Q: What does HSE06 + spin-orbit coupling give for p-type carriers in C4H6ClLiN2 (No. 29)?
A: The highest power factor over relaxation time (300 K) is 14 ×10¹⁰ W/(m K² s), the highest power factor over relaxation time (600 K) is 17 ×10¹⁰ W/(m K² s) and the highest power factor over relaxation time (900 K) is 16 ×10¹⁰ W/(m K² s).

Q: What does HSE06 + spin-orbit coupling give for conduction electrons in AuAsO4 (No. 15)?
A: The highest power factor over relaxation time (300 K) is 13 ×10¹⁰ W/(m K² s), the highest power factor over relaxation time (600 K) is 20 ×10¹⁰ W/(m K² s) and the highest power factor over relaxation time (900 K) is 20 ×10¹⁰ W/(m K² s).